First-principles data

Q: What does r²SCAN give for YMgGaO4 (space group P-1, no. 2)?
A: The unit-cell volume (Z = 6) is 514.1 Å³.

Q: What does r2SCAN+rVV10 give for Sr4SiAt4 (space group C2/m)?
A: The unit-cell volume (Z = 2) is 756.2 Å³ and the volume per atom is 42.01 Å³.

Q: What does SevenNet-l3i5 (machine-learned potential) give for La2ScAlO6 (space group Fm-3m)?
A: The unit-cell volume (Z = 4) is 486.6 Å³ and the volume per atom is 12.17 Å³.

Q: What does r²SCAN give for Li2InAlS4 (space group I-4)?
A: The unit-cell volume is 340.3 Å³ and the number of formula units Z is 2.

Task: estimate the RPBE result for Cu3Mg2CdAs4 (space group P-42m, no. 111).
Answer: unit-cell volume 221.1 Å³ and number of atoms in the cell 10

Task: estimate the GGA-PBEsol result for AgSn (space group P-6m2).
Answer: unit-cell volume 42.80 Å³ and number of atoms in the cell 2

Task: estimate the r2SCAN+D3 result for natrotantite (Na2Ta4O11).
Answer: unit-cell volume (hexagonal axes) 1216 Å³ and number of formula units Z 6

Q: What does r²SCAN give for Ba2SrIn (space group P4mm)?
A: The unit-cell volume is 199.7 Å³, the number of atoms in the cell is 4 and the volume per atom is 49.92 Å³.

Q: What does OFR2 give for Ag3CuAl2 (space group P3m1, no. 156)?
A: The unit-cell volume is 93.54 Å³ and the number of atoms in the cell is 6.

Q: What does GGA-PBEsol give for cubic CaHfO3?
A: The unit-cell volume is 68.09 Å³ and the number of formula units Z is 1.

Q: What does PBE0 give for Zr3GeO8 (space group I-42m, no. 121)?
A: The unit-cell volume (Z = 2) is 261.4 Å³.

Task: estimate the GGA-PBEsol result for ordered InP0.25Sb0.75 (space group R3m, no. 160).
Answer: unit-cell volume (hexagonal axes) 773.1 Å³ and number of atoms in the cell 24

Q: What does GGA-PBEsol give for PtCu5 (space group P2/m, no. 10)?
A: The unit-cell volume is 72.01 Å³ and the number of formula units Z is 1.

Task: estimate the PET-OMat-S (machine-learned potential) result for rock salt GaN.
Answer: unit-cell volume 78.14 Å³ and number of formula units Z 4

Q: What does r²SCAN give for CsKCdPb (space group Ama2, no. 40)?
A: The unit-cell volume (Z = 4) is 696.0 Å³ and the volume per atom is 43.50 Å³.

Task: estimate the HSE result for MgCd2ZnTe4 (space group I-4, no. 82).
Answer: unit-cell volume (16 atoms) 533.9 Å³

Task: estimate the GGA-PBE result for FeCo2Pt (space group Cm).
Answer: unit-cell volume 300.1 Å³ and number of formula units Z 6

Q: What does GGA-PBE give for CuGaS2 (space group P3m1)?
A: The unit-cell volume (4 atoms) is 77.86 Å³.

Q: What does r²SCAN give for AgSb2As (space group P4mm, no. 99)?
A: The unit-cell volume (4 atoms) is 97.24 Å³ and the volume per atom is 24.31 Å³.

Q: What does r2SCAN+U give for CoIn2O4 (space group Fd-3m, no. 227)?
A: The unit-cell volume (Z = 8) is 716.8 Å³.

Task: estimate the non-SCC DFTB (tight binding) result for SiO2 (space group Cc, no. 9).
Answer: unit-cell volume (24 atoms) 343.3 Å³

Task: estimate the r²SCAN result for Zn2SSe (space group Pmn21).
Answer: unit-cell volume (8 atoms) 168.7 Å³

Q: What does GGA-PBE give for wurtzite ZnS (space group P63mc, no. 186)?
A: The unit-cell volume (Z = 2) is 80.72 Å³.

Q: What does PET-MAD-S 1.6 (machine-learned potential) give for NaZn3Al (space group P6/mmm)?
A: The unit-cell volume (10 atoms) is 172.6 Å³ and the volume per atom is 17.26 Å³.

Q: What does PBE+D3(BJ) give for rock salt AlAs (space group Fm-3m, no. 225)?
A: The unit-cell volume (8 atoms) is 143.9 Å³.

Task: estimate the GGA-PBEsol result for ordered Hf0.5Ti0.5O2 (space group I41md, no. 109).
Answer: unit-cell volume (24 atoms) 271.8 Å³

Q: What does r2SCAN+rVV10 give for Li2HgSnSe4 (space group I-42m)?
A: The unit-cell volume is 411.5 Å³ and the number of formula units Z is 2.

Q: What does PBE+D3(BJ) give for V2SSeTe2 (space group P3m1, no. 156)?
A: The unit-cell volume (6 atoms) is 124.7 Å³ and the volume per atom is 20.79 Å³.

Task: estimate the r²SCAN result for Ag4SiO4 (space group P42/n).
Answer: unit-cell volume (18 atoms) 261.5 Å³

Task: estimate the GGA-PBE result for Ho2Cr2C3 (space group C2/m, no. 12).
Answer: unit-cell volume (14 atoms) 186.2 Å³

Task: estimate the PET-OMat-S (machine-learned potential) result for ScRuNiAl (space group F-43m, no. 216).
Answer: unit-cell volume 230.5 Å³ and number of atoms in the cell 16

Task: estimate the GGA-PBE result for Al6Sb2PAs3 (space group Cm, no. 8).
Answer: unit-cell volume 602.4 Å³ and number of atoms in the cell 24